Computed values

| Formula | Space group | Case | Theory | Surface energy [J/m²] |
|---|---|---|---|---|
| CuCr4VS8 | Pmma | (110) surface | r2SCAN meta-GGA | 0.7 |
| rhombohedral ordered HgTe0.8Se0.2 | R3m, #160 | (11-23) surface plane | r2SCAN meta-GGA | 0.2 |